formula	space group	system	functional	remark	result
Y₁₀Ge₃Sb₃	P6̄2m, #189	recoil-free γ-ray resonance absorption by antimony-121	r²SCAN	-	antimony isomer shift referenced to InSb 1.66 mm/s; Sb quadrupole coupling constant -3.99 mm/s; EFG tensor eigenvalue Vzz for Sb 9.11 ×10²¹ V/m²; asymmetry parameter η of the Sb EFG tensor 0.22
Sc₂Co₂MnRuGe₄	C222, #21	-	r²SCAN	not the ground state	lowest ω_opt(Γ) (< 0 if imaginary) 66.86 cm⁻¹
ScMg2Pt3	P4/mmm	-	r²SCAN	-	ε′(633 nm) -11; ε2 at 633 nm 16
TaNbGe	Fmmm, #69	-	PBEsol	-	lowest ω_opt(Γ) (< 0 if imaginary) 86.44 cm⁻¹
BaO-terminated cubic perovskite-structured BaZrO₃ (001)–Nb (110) interface	-	-	r2SCAN+rVV10	this method failed a lab check: a work of adhesion's change between two substrates	interface separation energy 1.01 J/m²; metal–substrate work of adhesion Wa (not exceeding 2σ_metal) 1.01 J/m²; contact angle 126 degrees
La6TiGe2S14	P3	-	HSE06	-	calculated Eg^dir 1.43 eV
DyNiAl₂	Cmcm, #63	-	r²SCAN	-	electron occupation of the 5d subshell per dysprosium atom 2.2; normalized first moment of the occupied Dy 5d projected density of states about EF -2.22 eV; electron occupation of the 3d subshell per nickel atom 8.9; normalized first moment of the occupied Ni 3d projected density of states about EF -2.17 eV; electron occupation of the 3p subshell per aluminum atom 2.3; normalized first moment of the occupied Al 3p projected density of states about EF -2.84 eV
YV₂Sn₂	I4/mmm, #139	-	HSE06	-	lowest ω_opt(Γ) (< 0 if imaginary) 62.08 cm⁻¹